We ran r2SCAN+rVV10 on CuAlSe2 (101) deposited on NaBr (110) and found that its work of separation is 0.498 J/m², its shortest film–substrate distance is 2.48 Å and its interface dipole (ID) is 2.00 eV.
When orthorhombic GaAlB2N4 (Amm2) ((001)-plane biaxial strain: -0.8%) is calculated with mBJ, the theoretical band gap is 4.4 eV.
When orthorhombic intermetallic Ti4Mn3Ru (Pmmm) ((001)-plane biaxial strain: -0.8%) is calculated with DFT-PBEsol, the lattice parameter along the a axis is 2.950 Å, the cell length b is 4.183 Å, the c-axis lattice parameter is 8.438 Å, the density is 7.293 g cm⁻³, the average nearest-neighbour interatomic distance is 2.543 Å and the shortest Ru nearest-neighbour distance is 2.560 Å.
When triclinic intermetallic Pd4Au5In (P-1) is calculated with DFT (r2SCAN), the occupation n_4d per Pd atom is 9.4, the normalized first moment of the occupied Pd 4d projected density of states about E_F is -2.33 eV, the occupation n_5d per Au atom is 9.7, the normalized first moment of the occupied Au 5d projected density of states about E_F is -4.20 eV, the occupation n_5s per In atom is 1.2 and the normalized first moment of the occupied In 5s projected density of states about E_F is -6.29 eV.
We ran DFT (r2SCAN) on Cu8Al2Si (C2/m) and found that its L* value is 81, its CIE a* is 4, its b* is 2 and its CIELAB chroma C* is 4.
We ran DFT-PBEsol on ScC (P-6m2) and found that its theoretical band gap is 0.0 eV. When ScC (Fm-3m) is measured, the band gap is 0 eV (a metal, no gap).
We ran DFT (r2SCAN) on La2YInO6 (P21/c) and found that its E_hull is 13 meV/atom, its cohesive energy per atom is 6.42 eV/atom and its density is 6.54 g cm⁻³.
When trigonal silver rhodium sulfide AgRhS2 (P3m1) is calculated with hybrid DFT (HSE06), the theoretical band gap is 1.6 eV.
We ran DFT (r2SCAN) on orthorhombic sodium barium protactinium oxide NaBaPaO4 (Imma) and found that its mean Na Bader volume is 8.9 Å^3, its mean Ba Bader volume is 29.4 Å^3, its mean Pa Bader volume is 16.7 Å^3 and its mean O Bader volume is 18.4 Å^3.
We ran r2SCAN with HSE06 band edges on YRh5 on AlGaN2(000-1) (remark: this method failed its lab check) and found that its electron injection barrier is 1.73 eV and its hole injection barrier is 2.45 eV.
When Ca2PdO3 (Immm) is calculated with DFT (r2SCAN), the mean net atomic charge of Ca from Bader analysis is 1.56 e, the mean net atomic charge of Pd from Bader analysis is 0.75 e and the mean net atomic charge of O from Bader analysis is -1.29 e.
We ran r2SCAN+rVV10 on tetragonal In2GeS(2 1 1) surface (I-42d) and found that its surface formation energy is 0.7 J/m².
When tetragonal intermetallic Sc3IrGa2 (P4/mmm) is calculated with DFT (r2SCAN), the mean net atomic charge of Sc from Bader analysis is 1.49 e, the mean net atomic charge of Ir from Bader analysis is -1.95 e and the mean net atomic charge of Ga from Bader analysis is -1.26 e.
When orthorhombic mercury indium telluride HgIn4Te3 (Pmn2_1) is calculated with r2SCAN+rVV10, the occupation n_5d per Hg atom is 9.9, the normalized first moment of the occupied Hg 5d projected density of states about E_F is -7.43 eV, the occupation n_5s per In atom is 1.5, the normalized first moment of the occupied In 5s projected density of states about E_F is -4.71 eV, the occupation n_5p per In atom is 1.7 and the occupation n_5s per Te atom is 1.7.
When La5RuTe2 (Pbam) is calculated with r2SCAN+rVV10, the Ru-site V_zz is 15.8 ×10²¹ V/m², the EFG asymmetry (Ru) is 0.14, the Ru NQCC (absolute value) is 176 MHz, the highest NQR transition frequency for Ru is 52.5 MHz, the Te-site V_zz is 1.70 ×10²¹ V/m² and the EFG asymmetry (Te) is 0.28.
We ran DFT (r2SCAN) on the (N_O + H_i) complex in cubic Sc2O3 (remark: N_O–H_i(+5) may not be converged) and found that its metastable (+5/+4) transition level above the valence band is 0.36 eV.
We ran DFT (r2SCAN) on the (110) surface of high-pressure clinoenstatite (MgSiO3) (C2/c) (ending in O over Mg) and found that its surface formation energy is 1.1 J/m².
We ran DFT-PBEsol on tetragonal HfCo2BGe (I4mm) (remark: doubtful: it relaxed to a cell whose proportions differ from the given one's by over 8%) and found that its density of states within about 0.4 eV of the Fermi energy is 0.532 states/eV per atom.
When monoclinic cesium rubidium molybdenum sulfide CsRbMoS4 (P2_1/m) is calculated with r2SCAN+rVV10, the n-type DOS effective mass is 5.3 m_e, the conduction-band effective DOS at 300 K is 3e+20 cm^-3, the energy offset of the second conduction band from the first is 0.00 eV, the m_h* is 1.6 m_e, the hole DOS mass m_dh is 3.2 m_e and the effective density of states at the valence band edge at 300 K is 1.5e+20 cm^-3.
We ran r2SCAN with HSE06 band edges on C_N in tetragonal calcium zinc nitride Ca2ZnN2 (I4/mmm) and found that its number of unpaired electrons (q = +1) is 2, its number of unpaired electrons (q = 0) is 1 and its number of unpaired electrons (q = -1) is 0.00.
When Ag6TaNbS8 (P-4m2) is calculated with r2SCAN+rVV10, the Ta–S nearest-neighbor distance is 2.33 Å, the Nb–S nearest-neighbor distance is 2.34 Å and the Ag–S nearest-neighbor distance is 2.52 Å.
When hexagonal calcium nickel zinc carbide CaNi3ZnC (P6/mmm) is calculated with DFT (r2SCAN), the real permittivity ε′ at 633 nm is -0.84 and the imaginary relative permittivity (2nk) at 633 nm is 20.
We ran r2SCAN with HSE06 band edges on Fe_Cu in monoclinic copper mercury indium sulfide Cu2HgIn2S5 (Cm) (Wyckoff site 2a, x = 0, y = 0, z = 0) (remark: further charges may be stable) and found that its number of unpaired electrons (q = +2) is 5 and its number of unpaired electrons (q = +1) is 4.
When monoclinic hafnium vanadium oxide HfV3O9 (Cc) is calculated with r2SCAN+U, the bulk modulus is 37 GPa.